Computed values

compound; symmetry; method; result
orthorhombic SrCuO2; -; DFT (PBEsol); "volume of the unit cell 224.3 Å³; number of atoms in the cell 16; volume per atom 14.02 Å³"
Ruddlesden-Popper Sr2TiO4; I4/mmm, no. 139; LDA+U; cell volume (Z = 2) 182.3 Å³
TaO2; I41/a; DFT (r2SCAN); "unit cell volume 1124 Å³; number of atoms in the cell 96"
orthorhombic RbPaF6; Cmme, no. 67; r²SCAN+rVV10; "unit cell volume 558.1 Å³; number of atoms in the cell 32"
cubic KAu; Fm-3m, no. 225; optPBE-vdW; cell volume (8 atoms) 310.2 Å³
C54 TiSi2; -; DFT (PBEsol); "cell volume V 331.0 Å³; number of formula units Z 8"
cubic CoPd3; Pm-3m, no. 221; HSEsol; "volume of the conventional unit cell 56.35 Å³; number of formula units Z 1"
orthorhombic NbTi3Si4; Pmmm, no. 47; PET-OMat-S (machine-learned potential); "volume of the unit cell 120.5 Å³; number of atoms in the cell 8"
tetragonal Zr2SnSiO8; I-4m2, no. 119; CHGNet 0.3.0+D3(BJ) (machine-learned potential); "unit cell volume 296.5 Å³; number of atoms in the cell 24"
monoclinic Na2NbSe3; C2/m, no. 12; r²SCAN+rVV10; conventional cell volume (24 atoms) 537.4 Å³
trigonal In2GaP3; P3m1, no. 156; GFN1-xTB (tight binding); volume of the conventional unit cell (6 atoms) 149.3 Å³
CrS2IO8; C2/m; r²SCAN+U; "unit cell volume 381.8 Å³; number of formula units Z 2"
FeNi; R-3m; DFT (PBEsol); "conventional cell volume (hexagonal axes) 64.67 Å³; number of atoms in the cell 6"
monoclinic Ba2Ti2SnO8; C2/m, no. 12; LC-ωPBE; unit cell volume (Z = 2) 387.7 Å³
Sr2CoAu2O6; I4/mmm; PBE+U; conventional cell volume (22 atoms) 303.8 Å³
monoclinic Pt2AuAg; C2/m, no. 12; DFT (PBEsol); "volume of the unit cell (Z = 2) 126.0 Å³; volume per atom 15.76 Å³"